Calculated properties

Ge3 S1 Se3 Sn3 Te2 [Cm, monoclinic]
functional: GGA-PBEsol
conventional cell volume (Z = 2): 607.7 Å³
volume per atom: 25.32 Å³

Mo1 N2 Y1 [P6₃/mmc, hexagonal]
functional: r2SCAN meta-GGA
cell volume (Z = 2): 94.48 Å³

Na1 Se2 Sm1 [R-3m, rhombohedral]
functional: PET-OMat-S (machine-learned potential)
volume of the conventional unit cell (hexagonal axes, 12 atoms): 326.0 Å³

Ag1 Al3 Mg4 [P4/mmm, tetragonal]
functional: HSEsol+SOC
unit-cell volume: 149.3 Å³
number of atoms in the cell: 8
volume per atom: 18.66 Å³

Cr4 Sb2 Tm1 [P4₂nm, tetragonal]
functional: GGA-PBE
unit-cell volume (Z = 2): 244.9 Å³
volume per atom: 17.49 Å³

CsErZnSe3 [Cmcm]
functional: GGA-PBE
cell volume V (24 atoms): 739.4 Å³

Sn1 Te27 Zn26 [Cm, monoclinic]
functional: r2SCAN+rVV10
cell volume: 3076 Å³
number of formula units Z: 2

Ba1 Ge1 Hg1 Ru1 [P4/nmm, tetragonal]
functional: GGA-PBEsol
volume of the conventional unit cell: 205.9 Å³
number of formula units Z: 2

As1 Si2 Ti6 [P-62m, hexagonal]
functional: OFR2
cell volume V: 140.0 Å³
number of atoms in the cell: 9
volume per atom: 15.56 Å³

YPt2GaGe [P4/nmm]
functional: SevenNet-l3i5 (machine-learned potential)
remark: doubtful: it relaxed to a cell whose proportions differ from the given one's by over 8%
volume of the conventional unit cell: 186.2 Å³
number of formula units Z: 2

Au2 Bi2 Ge1 [P-1, triclinic]
functional: MACE-MPA-0 (machine-learned potential)
unit cell volume (10 atoms): 243.1 Å³

Al3 As3 Be2 I4 [C2, monoclinic]
functional: HSE06+D3
unit cell volume (48 atoms): 1259 Å³

Ag1 Co1 Ni1 Rh1 [Cmm2, orthorhombic]
functional: PET-OMat-S (machine-learned potential)
volume of the unit cell: 109.7 Å³
number of atoms in the cell: 8

HgO [P3221]
functional: r2SCAN+rVV10
unit cell volume: 96.24 Å³
number of formula units Z: 3
volume per atom: 16.04 Å³

LaBi2O4Cl [P4/mmm]
functional: GGA-PBE
cell volume: 147.5 Å³
number of atoms in the cell: 8

Hg1 Li2 Pb1 [P6₃/mmc, hexagonal]
functional: r2SCAN meta-GGA
cell volume V (Z = 2): 186.2 Å³
volume per atom: 23.27 Å³

Ge1 Te4 Tm2 [P2, monoclinic]
functional: r2SCAN+rVV10
unit cell volume: 657.7 Å³
number of formula units Z: 3

P6 Pt4 Sr1 [R-3, rhombohedral]
functional: r2SCAN meta-GGA
unit cell volume (hexagonal axes): 575.2 Å³
number of atoms in the cell: 33

Se1 Te1 Zn2 [Pmmn, orthorhombic]
functional: GGA-PBEsol
volume of the conventional unit cell: 164.4 Å³
number of formula units Z: 2

zinc blende aluminum monophosphide [F-43m, cubic]
functional: PET-OMat-S (machine-learned potential)
unit cell volume: 167.1 Å³
number of formula units Z: 4
volume per atom: 20.89 Å³

Ti3Rh [Pm-3n]
functional: PBEsol+SOC
unit cell volume: 121.8 Å³
number of formula units Z: 2

MgZnSn2As4 [I-4]
functional: DFT-LDA
cell volume: 416.7 Å³
number of formula units Z: 2

Bi1 Ge1 Sc1 Se2 Te2 [Pmm2, orthorhombic]
functional: GGA-PBE
unit cell volume: 423.1 Å³
number of formula units Z: 2
volume per atom: 30.22 Å³

As4 P2 Sr3 Tl6 [P-1, triclinic]
functional: PET-OMAD-S (machine-learned potential)
conventional cell volume: 429.8 Å³
number of atoms in the cell: 15

As1 Ru1 Te1 [P2₁/c, monoclinic]
functional: r2SCAN+rVV10
conventional cell volume: 236.6 Å³
number of formula units Z: 4

HRhS2 [Pmn21]
functional: rVV10
cell volume (Z = 2): 130.3 Å³
volume per atom: 16.29 Å³

CaTi4Sn3O12 [P-1]
functional: GGA-PBEsol
unit cell volume: 558.8 Å³
number of atoms in the cell: 40

Ge2 Nb1 Sc2 Ti1 [P-4m2, tetragonal]
functional: GGA-PBEsol
volume of the unit cell (6 atoms): 109.1 Å³
volume per atom: 18.19 Å³

Hg1 Li2 O2 [I4/mmm, tetragonal]
functional: r2SCAN+D4
cell volume V: 114.1 Å³
number of atoms in the cell: 10

Se1 Te1 Zr2 [Amm2, orthorhombic]
functional: HISS+SOC
conventional cell volume: 517.6 Å³
number of formula units Z: 6

Cu1 H6 Sr1 Ti1 [F-43m, cubic]
functional: PET-OMat-S (machine-learned potential)
unit cell volume: 422.5 Å³
number of formula units Z: 4
volume per atom: 11.74 Å³

Al4 Cu5 [I4/mmm, tetragonal]
functional: PET-MAD-S 1.6 (machine-learned potential)
volume of the unit cell (Z = 2): 233.7 Å³